## Co₁₇Ni₁₂ (space group I-43m)
r2SCAN results
unit-cell volume (Z = 2): 628.7 Å³
volume per atom: 10.84 Å³

## PNbO₄ (space group Cmmm)
PBEsol results
volume of the conventional unit cell (12 atoms): 113.2 Å³

## Sc2InAlO6 (space group R3)
SCAN results
unit cell volume (hexagonal axes): 330.2 Å³
number of atoms in the cell: 30

## Li₇TaO₆ (space group R3)
PET-OMat-S+D3(BJ) (machine-learned potential) results
volume of the conventional unit cell (hexagonal axes, Z = 3): 379.2 Å³
volume per atom: 9.029 Å³

## AlPtPd2 (space group C2/m)
r2SCAN results
unit-cell volume (Z = 2): 116.5 Å³

## TaNbW6 (space group Pmmm)
PBEsol results
volume of the conventional unit cell: 128.6 Å³
number of formula units Z: 1

## double perovskite Ca₂MgWO₆
HSE06 results
unit cell volume: 231.2 Å³
number of atoms in the cell: 20

## PtCo5 (space group P-62m)
r2SCAN+rVV10 results
cell volume V: 68.67 Å³
number of formula units Z: 1

## Sr₂MgAg₃Bi₄ (space group P-4m2)
r2SCAN+rVV10 results
unit cell volume (Z = 1): 284.3 Å³

## Si₂GeC (space group P-4m2)
MACE-MPA-0 (machine-learned potential) results
unit cell volume (4 atoms): 59.44 Å³

## In6GaB2Al3Sb12 (space group P1)
PBEsol results
conventional cell volume (24 atoms): 710.5 Å³

## K₂Li₂TiSe₄ (space group Ibam)
r2SCAN results
unit cell volume (Z = 4): 946.4 Å³